DFT results

Crystal & Space group & Functional & Remark & Result & measured \\
\hline
Cu3Ge & P63/mmc & GGA-PBEsol & - & phonon resistivity ρ_ph perpendicular to c at T = 300 K 7.937 micro-ohm cm; phonon-limited resistivity along the c axis at 300 K 6.721 micro-ohm cm; λ 0.292; 300 K electron mean free path 13.08 nm & - \\
beta-cristobalite SiO2 & I-42d & HSE & - & calculated energy gap 7.61 eV & SiO2 (quartz, P3121): band gap = 9.0 eV (approximate) \\
LuMg(110) (Pm-3m)/PbSe(110) (Fm-3m) junction & - & r²SCAN+rVV10 & - & shortest nearest-neighbor distance across the interface 2.55 Å & - \\
Cr2TcO6 & P42/mnm & r²SCAN+U & - & largest local moment 2.31 μB; μ_0M 0.90 T; abs(P(E_F)) 100 %; energy by which FM order is favored over the best competing order 16 meV per magnetic atom & - \\
CoNb3S6 & #182 & r²SCAN & - & rms atomic displacement of cobalt per Cartesian direction at 0 K 0.044 Å; rms atomic displacement of niobium per Cartesian direction at 0 K 0.033 Å; rms atomic displacement of sulfur per Cartesian direction at 0 K 0.045 Å & - \\
In2Ga3P3As2 & R3m & r²SCAN+D3(BJ)-ATM+SOC & - & conduction-band effective mass 0.07 mₑ & - \\
Mn2FeGaO6 & #1 & r²SCAN+U & - & first-neighbor distance r(Mn–O) 1.90 Å; first-neighbor distance r(Ga–O) 1.91 Å; first-neighbor distance r(Fe–O) 1.94 Å & - \\
CaTm2S4 & #62 & r²SCAN & without LO-TO splitting & highest Γ-point phonon frequency 332 cm^-1 & - \\
Hf2(PO4)2(SO4) & #9 & r²SCAN & - & E_above_hull 0.0 meV/atom; cohesive energy 6.06 eV per atom; density ρ 4.15 g/cc; formation energy with SOC -2.731 eV per atom & - \\
TaWTe4 & Cm & r²SCAN+rVV10 & - & average Bader volume of Ta 15.0 Å^3; average Bader volume of W 17.0 Å^3; average Bader volume of Te 31.2 Å^3 & - \\
monolayer PbI2 stacked on monolayer ZrSe3 & - & r²SCAN+rVV10 with HSE06 band edges & this method failed a lab check: barrier for holes & E_v(bottom layer) - E_v(top layer) 1.004 eV & - \\
Ga4GeO8(001) (C2/m)/ScNiSb(110) (F-43m) junction & - & r²SCAN+rVV10 & - & W_sep 2.32 J/m^2; shortest nearest-neighbor distance across the interface 1.94 Å; interface dipole potential 1.45 eV & - \\